Simulation summary

When Mg₅B₄ in P3̄m1 is calculated with r²SCAN, the cell volume V is 123.0 Å³ and the number of atoms in the cell is 9.

When TaIrAuNi in I4̄m2 is calculated with r²SCAN, the cell volume V (8 atoms) is 117.5 Å³.

When SrNdAlO₄ in I4mm is calculated with HSE, the cell volume V is 171.8 Å³, the number of atoms in the cell is 14 and the volume per atom is 12.27 Å³.

When ordered CsI₀.₅Cl₀.₅ in I4/mmm is calculated with r2SCAN+rVV10, the cell volume V (16 atoms) is 658.6 Å³.

When WTi₅C₆ in P6̄m2 is calculated with r²SCAN, the cell volume V is 128.0 Å³ and the number of atoms in the cell is 12.

When CsAsO₂ in Pbcm is calculated with PBE+D3(BJ), the cell volume V is 352.7 Å³, the number of atoms in the cell is 16 and the volume per atom is 22.05 Å³.

We ran GGA-PBE on WSb₂O₆ in P2₁/c and found that its cell volume V is 253.1 Å³, its number of formula units Z is 2 and its volume per atom is 14.06 Å³.

When ZnBe₂S₃ in Fdd2 is calculated with r²SCAN, the cell volume V (Z = 16) is 1536 Å³.

When Ba4Ca2FeRuSe12 in C2/m is calculated with PET-OMat-S (machine-learned potential), the cell volume V is 1140 Å³ and the number of atoms in the cell is 40.

We ran r2SCAN+rVV10 on CsAsSeS5 in P1 and found that its cell volume V (16 atoms) is 474.2 Å³.

When AuCu in P2₁3 is calculated with HSE12, the cell volume V (Z = 4) is 122.0 Å³ and the volume per atom is 15.25 Å³.

We ran MS-B86bl on MgTiZn₆ in P4/mmm and found that its cell volume V is 121.4 Å³ and its number of formula units Z is 1.

When Cu₂MgSiO₄ in C2/m is calculated with PBE0, the cell volume V (16 atoms) is 162.9 Å³.

We ran r2SCAN+rVV10 on MgRh₃In₃ in R3̄m and found that its cell volume V (hexagonal axes, Z = 3) is 374.0 Å³ and its volume per atom is 17.81 Å³.

When RhCoCdAl in F4̄3m is calculated with MACE-MPA-0 (machine-learned potential), the cell volume V (16 atoms) is 232.9 Å³ and the volume per atom is 14.56 Å³.

When MnRuBr6 in R3 is calculated with r2SCAN+U+rVV10, the cell volume V (hexagonal axes, 24 atoms) is 658.1 Å³.